{"formula": "MgZn2-type Re2Tm", "xc": "r²SCAN", "remark": "metallic, and in good metals electrons carry most of the heat", "B/G": 3.52, "longitudinal wave velocity [km s⁻¹]": 4.32, "shear-wave speed c_s [km s⁻¹]": 1.96, "Debye sound velocity v_D [km s⁻¹]": 2.21, "Debye temperature (Θ_D) [K]": 251, "minimum lattice thermal conductivity [W/mK]": 0.67}
{"formula": "AuAgLa2Ge2", "sg": "P3m1", "xc": "r²SCAN", "volume-specific absorption cross-section σ_abs/V of a small sphere in H₂O (400–700 nm) [μm²/μm³]": 16, "volume-specific absorption cross-section σ_abs/V of a small sphere in H₂O (700–1350 nm) [μm²/μm³]": 2.6}
{"formula": "TiSnF6", "sg": "Cc", "xc": "r²SCAN", "ε_∞": 2.90, "frequency of the softest optical mode at the Brillouin-zone center [cm-1]": 11, "maximum phonon frequency ω_max at Γ (with NAC) [cm-1]": 721, "average polar-mode frequency ⟨ω⟩ [cm-1]": 32}
{"formula": "In4GeSb2Te", "sg": "I-42m", "case": "holes", "xc": "r2SCAN + spin-orbit coupling", "remark": "The undoped crystal's own electrons and holes change the coefficient by 10 μV/K or more up to 10¹⁹ per cm³ at 300 K, up to 10¹⁹ at 600 K and up to 10¹⁹ at 900 K, and the second set's often at heavier doping and lower temperature too. Those values, of which some even have their sign reversed, hang on the gap, and on giving electrons and holes the same relaxation time. r2SCAN usually makes a gap too narrow. HSE06 gives these bands a gap of 0.22 eV", "600 K Seebeck coefficient when doped to 1e+18 carriers per cubic centimeter [μV/K]": -39, "600 K Seebeck coefficient when doped to 1e+19 carriers per cubic centimeter [μV/K]": 184, "600 K Seebeck coefficient when doped to 1e+20 carriers per cubic centimeter [μV/K]": 151, "600 K Seebeck coefficient when doped to 1e+21 carriers per cubic centimeter [μV/K]": 59}
{"formula": "Pb2Rb3Br2Cl5", "sg": "I4/mmm", "xc": "HSE06", "calculated minimum direct band gap [eV]": 3.05, "calculated E_gap with SO coupling [eV]": 2.02, "calculated minimum vertical band gap in the presence of SOC [eV]": 2.02}
{"formula": "FeGeO6H6", "sg": "P1", "xc": "MS2", "remark": "in the model cell's axes, which needn't be the real crystal's", "C11 [GPa]": 240, "C12 [GPa]": 33.4, "C13 [GPa]": 32.6, "C33 [GPa]": 256, "C44 [GPa]": 54.6, "C66 [GPa]": 59.2}
{"formula": "GaZn16Y2", "sg": "R3m", "xc": "r²SCAN", "heat of formation [eV per atom]": -0.28}
{"formula": "PtNiBa2O6", "sg": "Fm-3m", "xc": "r2SCAN+U", "density of states at the Fermi energy [per eV per atom]": 0.37}
{"formula": "AuIrS2", "sg": "R-3m", "xc": "r²SCAN", "Fröhlich α (electrons)": 0.049, "electron-polaron binding energy E_b [meV]": 0.67, "electron polaron effective mass [m_0]": 0.39, "hole–LO-phonon Fröhlich coupling α_h": 0.067, "E_b (hole polaron) [meV]": 0.89, "hole polaron effective mass [m_0]": 0.62}
{"formula": "CrB-type scandium monosilicide", "case": "-1% strain applied along the [010] axis", "xc": "HISS", "density of states within about 0.2 eV of the Fermi energy [states/eV per atom]": 0.386, "average Fermi velocity [10⁵ m/s]": 5.925, "strain energy [meV/atom]": 1.435, "stress along the uniaxial loading direction (positive for tension) [GPa]": -2.632}
{"formula": "In3AlN4", "sg": "Cm", "case": "N on In's site, site 2a at 0 0 0", "xc": "HSE06", "remark": "further charges may be stable", "(+2/+1) level relative to the valence band maximum [eV]": 0.98, "(+2/+1) level's depth below the conduction band minimum [eV]": 0.43}
{"formula": "MnZr4P6O24", "sg": "R-3", "xc": "r2SCAN+U and HSE06", "frequency of the strongest IR mode [cm-1]": 944, "band strength A of the most intense IR absorption [km/mol]": 9006, "total infrared intensity [km/mol]": 41180, "maximum polar LO phonon wavenumber [cm-1]": 1276}